Simulation summary

(0001) MgZnScAlS5 surface (P3m1) by r²SCAN+rVV10 → surface energy per unit area 0.36 J/m²
K2LaPaTe4 (P2/m) by r²SCAN+rVV10 → volume 37.1 A^3/atom
Rb4Ag2SbP (Amm2) by HSE06 → computed bandgap 1.83 eV
Ba4As2HBr (R-3m), +3% biaxial strain in the (0001) plane, other dimensions held by HSE06 → computed lowest direct bandgap 2.090 eV, strain energy 12.55 meV atom⁻¹, ⟨σ_∥⟩ (tension positive) 1.768 GPa
GdTaO3 (Ima2) by r²SCAN → density ρ 9.91 g/cm^3, cohesive energy E_c 7.33 eV atom⁻¹
molybdenum diselenide (0001) with a trinickel silicide (111) overlayer by r²SCAN+rVV10 (remark: this method failed a lab check: work of separation) → work of separation W_sep 1.06 J/m²
Sr2(NO3)(OH)3 (P-62m), conduction electrons by HSE06 with spin–orbit coupling → S at carrier concentration 1e+18 cm⁻³ and T = 900 K -752 uV/K, S at carrier concentration 1e+19 cm⁻³ and T = 900 K -554 uV/K, S at carrier concentration 1e+20 cm⁻³ and T = 900 K -356 uV/K, S at carrier concentration 1e+21 cm⁻³ and T = 900 K -166 uV/K
CoRu7 (Fm-3m), on the lattice of CoNi7 by HSE06 → DOS near E_F (about ±0.2 eV) 0.511 states/eV per atom, spin polarisation near the Fermi level -5.59 %, max. atomic spin moment m_s 0.801 μB
HfTa2SiC4 (P3m1) by HISS → single-crystal elastic constant C33 291.1 GPa, single-crystal elastic constant C44 62.59 GPa, Poisson's ratio from the Hill-averaged bulk and shear moduli 0.334, longitudinal sound velocity v_l (polycrystalline) 5.652 km s⁻¹, v_t (polycrystal) 2.825 km s⁻¹, Debye temperature Θ_D from the average sound velocity 397.7 K
ScPtGe (P-62m) by r²SCAN → electron occupation of the 4p subshell per germanium atom 3.1, DOS-weighted average of E − E_F over occupied Ge 4p states -3.72 eV
Zn2Sn2As3N (C2), conduction electrons by HSE06 with spin–orbit coupling → maximum PF/τ at 300 K 0.88 ×10¹⁰ W/(m K² s), maximum PF/τ at 600 K 3.4 ×10¹⁰ W/(m K² s), maximum PF/τ at 900 K 9.2 ×10¹⁰ W/(m K² s)
tellurium trioxide (P-31c) by derived from HSE06 and from an estimate of the branch point (r²SCAN+rVV10) → shifted CNL position E_CNL − E_C 1.070 eV
Tb2Co(SO4)2(TeO3)2 (P-1) by r²SCAN+U (remark: 4f levels left out) → E_hull 0.0 meV atom⁻¹, density ρ 5.31 g/cm^3, net magnetic moment excluding 4f moments 3 μB per formula unit, formation energy per atom including spin-orbit coupling -2.142 eV atom⁻¹
Rb2PdPtO4 (Pm) by PBEsol (remark: doubtful: it relaxed to a cell whose proportions differ from the given one's by over 8%) → DOS near E_F (about ±0.4 eV) 0.719 states/eV per atom
FeSnRuO6 (P42nm), (100) surface, ending in 3 O over FeSnRu by r²SCAN → workfunction 6.50 eV
LaPd8P2 (C2/m) by r²SCAN → electron occupation of the 5d subshell per lanthanum atom 2.0, DOS-weighted average of E − E_F over occupied La 5d states -3.03 eV, electron occupation of the 4f subshell per lanthanum atom 0.2, DOS-weighted average of E − E_F over occupied La 4f states -2.11 eV, electron occupation of the 4d subshell per palladium atom 9.2, DOS-weighted average of E − E_F over occupied Pd 4d states -3.12 eV